Simulation summary

* InSbTe3 (R3m), electrons: r²SCAN with spin–orbit coupling (remark: The undoped crystal's own electrons and holes change the coefficient by 10 μV/K or more up to 10¹⁹ per cm³ at 300 K, up to 10²⁰ at 600 K and up to 10²⁰ at 900 K, and the second set's often at heavier doping and lower temperature too. Those values hang on the overlap, and on giving electrons and holes the same relaxation time. r2SCAN can close a real gap. HSE06 gives these bands a gap of 0.12 eV) highest power factor over relaxation time (with a coefficient of at least 100 microvolt per K, 300 K) 20 ×10¹⁰ W/(m K² s)
* cubic LiZrPdGa (#216): LDA volume 14.9 Å³ per atom
* monoclinic MnAuTe4 (#10): r²SCAN+rVV10 elastic constant (C44) 23.4 GPa, elastic constant (C55) 29.3 GPa, elastic constant (C66) 21.3 GPa, elastic constant (C15) 1.1 GPa, elastic constant (C25) -19.1 GPa, elastic constant (C35) 4.1 GPa
* orthorhombic Ga2SiO4F2 (#62): r²SCAN calculated least direct gap 4.90 eV
* Ag2BeGeSe4 (I-4): r²SCAN calculated least direct gap 1.13 eV
* K3Na3H4F2 (Cm): SevenNet-0 (machine-learned potential) formation energy -0.98 eV per atom
* monoclinic C3H14Cl5N (#9): r²SCAN+rVV10 bulk over shear modulus 2.09, longitudinal sound speed 3.22 km/s, transverse sound speed 1.74 km/s, mean sound speed 1.94 km/s, Debye temperature 253 K, minimum lattice thermal conductivity 0.71 W/(m K)
* Cr2TaTe6 (C2/m): r²SCAN+rVV10 resistivity times mean free path along worst axis 81.2 ×10⁻¹⁶ Ω m², spin polarisation of current -12 %